Mn2Te2Se (C2/m) was studied in r2SCAN+rVV10, where its maximum on-site magnetic moment equals 4.12 Bohr magnetons, its magnetization equals 0.03 T, its absolute spin polarisation at the Fermi level equals 2 % and its magnetic energy difference ΔE = E_other − EFM (lowest-energy other order) equals -46 meV per magnetic atom. Within DFT-r2SCAN, Mn2IrPd5 (P4/mmm) is found to have a maximum on-site magnetic moment of 4.16 Bohr magnetons, a magnetization of 0.00 T, an absolute spin polarisation at the Fermi level of 0.00 % and a magnetic energy difference ΔE = E_other − EFM (lowest-energy other order) of -16 meV per magnetic atom. CsLi3Ba3Pt3 (P4/nmm) was studied in r2SCAN+rVV10, where its maximum on-site magnetic moment equals 0.08 Bohr magnetons, its magnetization equals 0.00 T, its absolute spin polarisation at the Fermi level equals 1 % and its magnetic energy difference ΔE = E_other − EFM (lowest-energy other order) equals 9 meV per magnetic atom. Within DFT-r2SCAN, CoTi2Se4 (C2/m) is found to have a maximum on-site magnetic moment of 1.84 Bohr magnetons, a magnetization of 0.00 T, an absolute spin polarisation at the Fermi level of 0.00 % and a magnetic energy difference ΔE = E_other − EFM (lowest-energy other order) of -8 meV per magnetic atom. Within DFT-r2SCAN, CuCrTeO6 (Pnn2) is found to have a maximum on-site magnetic moment of 2.15 Bohr magnetons, a magnetization of 0.13 T and a magnetic energy difference ΔE = E_other − EFM (lowest-energy other order) of -93 meV per magnetic atom. inverse spinel copper(II) gallate (Imma) was studied in r2SCAN+U, where its maximum on-site magnetic moment equals 0.72 Bohr magnetons, its magnetization equals 0.00 T and its magnetic energy difference ΔE = E_other − EFM (lowest-energy other order) equals -3 meV per magnetic atom.